DFT results

## body-centered cubic germanium (space group Im-3m)
OFR2 results
unit-cell volume: 36.65 Å³
number of atoms in the cell: 2